compound, space group, method, result
VCoB2, I-4m2, DFT-PBEsol, unit cell volume (16 atoms) 131.7 Å³
LaTi₇O₁₆, "Immm, No. 71", r2SCANh, cell volume 533.3 Å³; number of formula units Z 2
Al₅Ta₂V₃O₁₄N₂, "P1, No. 1", DFT-HSE06, unit cell volume 251.4 Å³; number of atoms in the cell 26; volume per atom 9.670 Å³
Cd₂ScPd₂, "C2/m, No. 12", r2SCAN+SOC, cell volume (10 atoms) 178.6 Å³; volume per atom 17.86 Å³